Calculated properties

trigonal NiPt3Ag2 (P-3m1); r2SCAN; net magnetization: 0.3 μ_B/atom
monoclinic Sr7CaMn5Ti3O24 (Cm); r²SCAN+U; net magnetization: 0.1 μ_B/atom
rhombohedral CrTi2ZrN4 (11-20) surface (R3m), slab thickness = 7.6 Å; PBEsol; net magnetization: 0.3 μ_B/atom
Ag4TeS5 (I4/m); r2SCAN; net magnetization: 0.0 μ_B/atom
CuAl2O4 (Fd-3m); r2SCAN (remark: in its own antiferromagnetic order); net magnetization: 0.0 μ_B/atom
orthorhombic MgMnO3 (Cmcm); r²SCAN+U (remark: the magnetic order is undecided); net magnetization: 0.6 μ_B/atom
orthorhombic Cs2KOsO6 (Fmm2); HSE06; net magnetization: 0.1 μ_B/atom
monoclinic Pd2Cu3 (C2/m); r2SCAN; net magnetization: 0.0 μ_B/atom
orthorhombic barium uranate(IV) (Imma); r²SCAN+U; net magnetization: 0.0 μ_B/atom
tetragonal gallium antimonate (I4_1/a); r2SCAN; net magnetization: 0.0 μ_B/atom
cubic NbAgCo4 (F-43m); optPBE-vdW (remark: doubtful); net magnetization: 0.6 μ_B/atom
tetragonal CaFe4Si6 (I-42m); r2SCAN; net magnetization: 0.0 μ_B/atom